α-sodium aluminate was studied in r2SCAN+U, where its unit cell volume (hexagonal axes) equals 112.7 Å³, its number of formula units Z equals 3 and its volume per atom equals 9.390 Å³.

Mg2 Sc1 Zn1 (space group F-43m) was studied in r2SCAN, where its unit cell volume equals 313.3 Å³ and its number of formula units Z equals 4.